DFT results

4H-ZnS in P63mc | PET-MAD-S 1.6 (machine-learned potential) | unit cell volume (8 atoms): 156.7 Å³ | volume per atom: 19.59 Å³
tetragonal Be2ZnCdSe4 in I-4 | r2SCAN+D4 | unit cell volume (16 atoms): 332.0 Å³
IrAgSn4 in P4/mmm | PET-OMat-S (machine-learned potential) | volume of the unit cell (Z = 1): 144.6 Å³
orthorhombic MgPd6In5 in Cmmm | r2SCAN | conventional cell volume (24 atoms): 412.3 Å³ | volume per atom: 17.18 Å³
rhombohedral ordered CdSe0.5Te0.5 in R-3m | PBEsol | unit cell volume (hexagonal axes): 295.2 Å³ | number of atoms in the cell: 12
tetragonal LiMg14SbO16 in P4/mmm | PBEsol | cell volume V: 313.2 Å³ | number of atoms in the cell: 32 | volume per atom: 9.787 Å³
tetragonal Ga7NP6 in I-4m2 | PET-OMAD-S (machine-learned potential) | unit cell volume: 521.4 Å³ | number of formula units Z: 2
AlB2-type titanium diboride in P6/mmm | r2SCAN | unit-cell volume: 25.53 Å³ | number of atoms in the cell: 3
Li2NbBiO6 in R-3 | MACE-MPA-0 (machine-learned potential) | unit cell volume (hexagonal axes): 357.0 Å³ | number of atoms in the cell: 30 | volume per atom: 11.90 Å³
alpha-boron trioxide in P3121 | PBEsol | conventional cell volume: 136.7 Å³ | number of atoms in the cell: 15
cubic V6SiAs in Pm-3 | PBE | volume of the unit cell: 105.0 Å³ | number of atoms in the cell: 8 | volume per atom: 13.13 Å³
Mg2InVO6 in Cc | PET-OMAD-S (machine-learned potential) | volume of the unit cell (40 atoms): 475.7 Å³